Simulation summary

Fe4Ga in I4/m
functional: r2SCAN meta-GGA
permittivity at 633 nm (ε1): -2.7
permittivity at 633 nm (ε2): 16

Zr2IrGa2 in P4/mnc
functional: r2SCAN meta-GGA
permittivity at 633 nm (ε1): 7.9
permittivity at 633 nm (ε2): 21

CuMg₂Ba in Cmcm
functional: r2SCAN meta-GGA
permittivity at 633 nm (ε1): -3.5
permittivity at 633 nm (ε2): 18

AgSrTe₂ in I4/mmm
functional: r2SCAN+rVV10
permittivity at 633 nm (ε1): 4.2
permittivity at 633 nm (ε2): 1.6

SnZr₂N in R3̄m
functional: r2SCAN meta-GGA
permittivity at 633 nm (ε1): -2.8
permittivity at 633 nm (ε2): 15

disilver sulfide in P2₁2₁2₁
functional: r2SCAN meta-GGA
permittivity at 633 nm (ε1): 13
permittivity at 633 nm (ε2): 4.3

AlSc₃B₄ in Pmmm
functional: r2SCAN meta-GGA
permittivity at 633 nm (ε1): 3.9
permittivity at 633 nm (ε2): 13

FeTiZr in Imma
functional: r2SCAN meta-GGA
permittivity at 633 nm (ε1): -1.4
permittivity at 633 nm (ε2): 28

AuPtZrMg in F4̄3m
functional: r2SCAN meta-GGA
permittivity at 633 nm (ε1): -3.6
permittivity at 633 nm (ε2): 9.1

Zn₃Au₂CuHf₃ in P6̄2m
functional: r2SCAN meta-GGA
permittivity at 633 nm (ε1): -1.1
permittivity at 633 nm (ε2): 26

HfGaAl in Cmmm
functional: r2SCAN meta-GGA
permittivity at 633 nm (ε1): 6.0
permittivity at 633 nm (ε2): 23

Al₃Rh₂NiHf₃ in P6̄2m
functional: r2SCAN meta-GGA
permittivity at 633 nm (ε1): 5.9
permittivity at 633 nm (ε2): 21

PdNiSc in C2/m
functional: r2SCAN meta-GGA
permittivity at 633 nm (ε1): -0.87
permittivity at 633 nm (ε2): 22

Y3TaB7 in Cmcm
functional: r2SCAN meta-GGA
permittivity at 633 nm (ε1): 4.5
permittivity at 633 nm (ε2): 12

Al₈Au₄BaGe in P4mm
functional: r2SCAN meta-GGA
permittivity at 633 nm (ε1): 1.4
permittivity at 633 nm (ε2): 9.7

Sn₅In₆Ca in Immm
functional: r2SCAN meta-GGA
permittivity at 633 nm (ε1): -37
permittivity at 633 nm (ε2): 30

GaIrCoZr in F4̄3m
functional: r2SCAN meta-GGA
permittivity at 633 nm (ε1): 14
permittivity at 633 nm (ε2): 12

Rh₅Ca₂Si₄ in Fmmm
functional: r2SCAN meta-GGA
permittivity at 633 nm (ε1): -1.8
permittivity at 633 nm (ε2): 12

SnGa₃Ru₄ in P4/mmm
functional: r2SCAN meta-GGA
permittivity at 633 nm (ε1): 6.5
permittivity at 633 nm (ε2): 7.5

AlRh₅Sc₄ in P4/mmm
functional: r2SCAN meta-GGA
permittivity at 633 nm (ε1): -4.6
permittivity at 633 nm (ε2): 12

CuCoHf₂ in Fm3̄m
functional: r2SCAN meta-GGA
permittivity at 633 nm (ε1): 1.1
permittivity at 633 nm (ε2): 19

GaCuSc₂ in Fm3̄m
functional: r2SCAN meta-GGA
permittivity at 633 nm (ε1): 1.8
permittivity at 633 nm (ε2): 15

Co₂BaP₂ in I4/mmm
functional: r2SCAN meta-GGA
permittivity at 633 nm (ε1): 1.2
permittivity at 633 nm (ε2): 10

InRu₃Hf₂ in P4/mmm
functional: r2SCAN meta-GGA
permittivity at 633 nm (ε1): 12
permittivity at 633 nm (ε2): 17